First-principles data

| Compound | Space group | Theory | Remark | Result |
|---|---|---|---|---|
| orthorhombic CsRhUS3 | Cmcm, orthorhombic | r2SCAN+rVV10 | - | volume of the conventional unit cell 594.7 Å³; number of formula units Z 4 |
| hexagonal BaRh3Sn2 | P6/mmm, hexagonal | SevenNet-0 (machine-learned potential) | - | unit cell volume 129.1 Å³; number of atoms in the cell 6; volume per atom 21.51 Å³ |
| tetragonal W2InSi3 | P4mm, tetragonal | PBEsol | - | volume of the unit cell 89.57 Å³; number of formula units Z 1 |
| tetragonal LiOH (anhydrous lithium hydroxide) | P4/nmm, tetragonal | LDA | - | unit-cell volume (Z = 2) 47.83 Å³ |
| Sc6Te2S | P21/c | r2SCAN | - | cell volume V (18 atoms) 408.8 Å³ |
| trigonal Ta4WMoC6 | P3m1, trigonal | PET-OMAD-S (machine-learned potential) | - | volume of the unit cell (12 atoms) 128.4 Å³; volume per atom 10.70 Å³ |
| inverse spinel triiron tetraoxide | - | PBE | not the ground state | volume of the conventional unit cell (56 atoms) 619.8 Å³ |
| tetragonal Ru2O5 | P42/mnm, tetragonal | r2SCAN | - | cell volume V 352.5 Å³; number of atoms in the cell 28; volume per atom 12.59 Å³ |